{"compound": "RbAg(NO3)2", "space_group": "P2_1/c", "method": "DFT-r2SCAN", "gap slope with pressure [meV/GPa]": -49.5, "computed gap slope with log volume [eV]": 1.17, "computed least direct gap slope with log volume [eV]": 1.17, "hydrostatic bulk modulus [GPa]": 23.6}
{"compound": "Ca3Ce2UAs6", "space_group": "C2/m", "method": "r2SCAN+rVV10", "states at Fermi level with spin-orbit coupling [per eV per atom]": 0.89}
{"compound": "SrMg2WN4", "space_group": "Pmn2_1", "method": "DFT-r2SCAN", "mean electron mass [m_e]": 0.94}
{"compound": "RbGaPH", "space_group": "P6_3mc", "method": "r2SCAN+D3(BJ)", "remark": "doubtful: it includes the strain energy of another functional's geometry", "energy of formation [eV/atom]": -0.49}
{"compound": "SrRhGa6", "space_group": "P4/mmm", "system": "neutral Ga vacancy (5-fold site), 32-atom cell, from the pure elements", "method": "DFT-HSE06", "remark": "doubtful: it includes the strain energy of another functional's geometry", "defect formation energy [eV]": 1.31}
{"compound": "KV2Br6", "space_group": "P-31m", "system": "↑↓↑↓ spin stacking of (11-20) planes", "method": "DFT-PBEsol", "volume [Å³/atom]": 30.5}
{"compound": "TbAgAs2", "space_group": "Pnma", "system": "(001)-oriented surface, TbAgAs-terminated, with As beneath", "method": "DFT-r2SCAN", "tensile surface stress averaged over directions [N/m]": 0.5}
{"compound": "YPdAg2", "space_group": "I4/mmm", "method": "DFT-r2SCAN", "electrons per atom (filled shells, Y 4d)": 2.2, "band centre from the Fermi level (filled shells, Y 4d) [eV]": -2.89, "electrons per atom (filled shells, Pd 4d)": 9.4, "band centre from the Fermi level (filled shells, Pd 4d) [eV]": -3.31, "electrons per atom (filled shells, Ag 4d)": 9.8, "band centre from the Fermi level (filled shells, Ag 4d) [eV]": -5.31}
{"compound": "Ta6TeSe2", "space_group": "C2/m", "method": "r2SCAN+rVV10", "states at Fermi level with spin-orbit coupling [per eV per atom]": 0.64}
{"compound": "AgAl(SO4)2", "space_group": "C2/m", "method": "DFT-r2SCAN", "gap slope with pressure [meV/GPa]": 92.6, "computed gap slope with log volume [eV]": -3.31, "hydrostatic bulk modulus [GPa]": 35.8}
{"compound": "SrPd3Si2", "space_group": "Imma", "method": "DFT-r2SCAN", "colour CIELAB (L*)": 73, "colour CIELAB (a*)": -7, "colour CIELAB (b*)": 2, "colour CIELAB (C*)": 7}
{"compound": "Rb2Pm2NpS6", "space_group": "C2/m", "method": "r2SCAN+rVV10", "distance to the next valence band of its spin [eV]": 0.02}
{"compound": "NbZn5", "space_group": "Cmmm", "method": "DFT-r2SCAN", "field gradient Vzz (Nb) [×10²¹ V/m²]": 1.87, "field gradient's asymmetry (Nb)": 0.75, "quadrupole coupling size (Nb) [MHz]": 14.5, "highest NQR line (Nb) [MHz]": 2.30}
{"compound": "Co4Ga3Pb", "space_group": "P4/mmm", "method": "WC", "net moment [μB/atom]": 0.10}
{"compound": "Cs2I4O11", "space_group": "P21/c", "system": "K on Cs's site, site 4e at 0.37 0.25 0.43, in equilibrium with the phases into which the crystal would decompose", "method": "r2SCAN with HSE06 band edges", "formation energy with Fermi level at valence band top (charge 0) [eV]": 0.28, "formation energy with Fermi level at valence band top (charge -1) [eV]": 3.62, "formation energy with Fermi level at valence band top (charge -2) [eV]": 6.33}
{"compound": "GaS", "space_group": "Pnnm", "method": "DFT-r2SCAN", "remark": "without LO-TO splitting", "top optical phonon [cm-1]": 399, "observed": "GaS (β, P63/mmc): highest zone-centre phonon 360.7 cm⁻¹ (298 K, A1g mode, Raman)"}
{"compound": "FeNi4", "space_group": "I4/m", "system": "(121)-oriented surface, FeNi4-terminated, with FeNi4 beneath", "method": "DFT-r2SCAN", "surface energy [J/m2]": 2.15}
{"compound": "Hf6Ge", "space_group": "C2/m", "method": "DFT-r2SCAN", "volume [Å³/atom]": 21.0}
{"compound": "Sr3O2I2", "space_group": "C2/m", "method": "DFT-HSE06", "computed least direct gap [eV]": 4.13, "computed band gap with spin-orbit coupling [eV]": 4.08, "computed least direct gap with spin-orbit coupling [eV]": 4.08}
{"compound": "BiCu2O2(AsO4)", "space_group": "Pnma", "method": "DFT-HSE06", "computed band gap [eV]": 3.59}
{"compound": "Cu2CdO3", "space_group": "Pmmn", "method": "r2SCAN+U", "nearest neighbours (Cu–O) [Å]": 1.92, "nearest neighbours (Cd–O) [Å]": 2.18}
{"compound": "cubic C(110)/orthorhombic Zn2SnO4(100) [spinel (110)]", "method": "r2SCAN+rVV10 with HSE06 band edges", "valence offset (film less substrate) [eV]": 1.19, "conduction offset (film less substrate) [eV]": 3.68}
{"compound": "C12H14N2O4S", "space_group": "Pc", "method": "r2SCAN + SOC", "valence spin splitting [meV]": 0.00, "conduction spin splitting [meV]": 0.00}
{"compound": "NaVO2", "space_group": "R-3m", "method": "r2SCAN+U", "energy of formation [eV/atom]": -2.35}
{"compound": "SrZrAs2", "space_group": "R-3m", "method": "DFT-r2SCAN", "energy of formation [eV/atom]": -1.38}
{"compound": "Rb3P6N11", "space_group": "P4132", "system": "at 300 K", "method": "DFT-r2SCAN", "lattice thermal conductivity [W/(m K)]": 2.5, "isotopically pure lattice thermal conductivity [W/(m K)]": 2.5, "lattice thermal conductivity in 100 nm grains [W/(m K)]": 1.9, "lattice thermal diffusivity [mm²/s]": 1.5, "isochoric heat capacity [MJ/(m³ K)]": 1.70, "heat capacity weighted anharmonic linewidth percent of frequency": 0.90}
{"compound": "LaY2In3Te6", "space_group": "C2/m", "system": "conduction-band electrons", "method": "r2SCAN + SOC", "remark": "The undoped crystal's own electrons and holes change the coefficient by 10 μV/K or more up to 10¹⁸ per cm³ at 300 K, up to 10²⁰ at 600 K and up to 10²⁰ at 900 K, and the second set's often at heavier doping and lower temperature too. Those values, of which some even have their sign reversed, hang on the gap, and on giving electrons and holes the same relaxation time. r2SCAN usually makes a gap too narrow. HSE06 gives these bands a gap of 0.28 eV", "Seebeck coefficient at 900 K (doping 1e+18 per cm³) [μV/K]": 47, "Seebeck coefficient at 900 K (doping 1e+19 per cm³) [μV/K]": 8, "Seebeck coefficient at 900 K (doping 1e+20 per cm³) [μV/K]": -229, "Seebeck coefficient at 900 K (doping 1e+21 per cm³) [μV/K]": -133}
{"compound": "rhombohedral IrF3(10-11) covered by face-centered cubic Pb(100)", "method": "r2SCAN+rVV10", "remark": "this method failed a lab check: work of separation", "work of separation [J/m²]": 2.07}
{"compound": "Mg3TeO6", "space_group": "R3", "method": "DFT-r2SCAN", "remark": "signs depend on the cell's orientation", "second-harmonic coefficient (d33) [pm/V]": -1.52, "second-harmonic coefficient (d11) [pm/V]": -1.12, "second-harmonic coefficient (d22) [pm/V]": 0.99, "second-harmonic coefficient (d31) [pm/V]": -0.04}
{"compound": "CaHAt", "space_group": "P4/nmm", "method": "r2SCAN+rVV10", "energy above hull [meV/atom]": 0.0, "density [g/cm³]": 5.58, "formation energy with spin-orbit coupling [eV/atom]": -1.090}
{"compound": "LaSc2In3", "space_group": "P4/mmm", "method": "DFT-r2SCAN", "electrons per atom (filled shells, In 5s)": 1.2, "band centre from the Fermi level (filled shells, In 5s) [eV]": -5.81, "electrons per atom (filled shells, In 5p)": 2.3, "band centre from the Fermi level (filled shells, In 5p) [eV]": -2.32}
{"compound": "cubic BaTe(100) covered by cubic CoGa(110), fit 2", "method": "r2SCAN+rVV10", "remark": "this method failed a lab check: work of separation", "work of separation [J/m²]": 0.803}